Calculated properties

BiScO3 [C2/c] | HSE06 | cell volume 552.4 Å³ | number of formula units Z 8
wurtzite cadmium telluride | HSE06+D3 | unit-cell volume 134.0 Å³ | number of formula units Z 2
B2 CoAl [Pm-3m] | PBE | unit cell volume 23.17 Å³ | number of atoms in the cell 2
LaCuAl [P-6m2] | PBEsol | unit-cell volume (3 atoms) 65.44 Å³
Ni9GaAl2 [P4/mmm] | r2SCAN | volume of the unit cell (Z = 1) 132.0 Å³ | volume per atom 11.00 Å³
Mg₂Pt₂Ga [C2/m] | PBEsol | conventional cell volume (10 atoms) 172.1 Å³ | volume per atom 17.21 Å³
C₁₆H₄₈Ge₄Ga₂P₂ [P-1] | r2SCAN+rVV10 | cell volume V (72 atoms) 708.3 Å³
Co₂O(PO₄) [P1] | r2SCAN+U | unit cell volume 179.2 Å³ | number of atoms in the cell 16 | volume per atom 11.20 Å³
C₂₄H₅₆BiI₉N₄ [P-1] | PET-MAD-S 1.6 (machine-learned potential) | unit cell volume 1210 Å³ | number of atoms in the cell 94
YGa₂AlN₄ [Pm] | PBEsol | unit-cell volume 100.6 Å³ | number of formula units Z 1
MnHg₈O [C2/m] | PBEsol | volume of the unit cell 848.8 Å³ | number of formula units Z 4
MgZnS₂ [I-42d] | HSE06 | volume of the conventional unit cell 341.0 Å³ | number of formula units Z 4 | volume per atom 21.31 Å³
Cd3ZnS3Se [P3m1] | MACE-MPA-0 (machine-learned potential) | cell volume V 204.8 Å³ | number of atoms in the cell 8 | volume per atom 25.60 Å³
strontium titanium oxide [P4mm] | PBE | volume of the conventional unit cell 62.02 Å³ | number of formula units Z 1
Nb₃Si₂ [P4/mbm] | r2SCAN | unit cell volume 158.8 Å³ | number of atoms in the cell 10
KBiPtHfO₆ [R3] | r2SCAN+rVV10 | unit cell volume (hexagonal axes, Z = 3) 393.9 Å³ | volume per atom 13.13 Å³